Calculated properties

Pt5InSb (P4/mmm)
functional: DFT-HSE06
calculated E_gap with SO coupling: 0.00 eV

C16H32CoN2O16P4 (P-1)
functional: r2SCAN+rVV10
nitrogen 2p occupation number per atom: 3.9
nitrogen 2p band centre (filled states only, valence band top at zero): -8.62 eV
hydrogen 1s occupation number per atom: 0.5
hydrogen 1s band centre (filled states only, valence band top at zero): -6.78 eV
cobalt 3d occupation number per atom: 7.2
cobalt 3d band centre (filled states only, valence band top at zero): -1.79 eV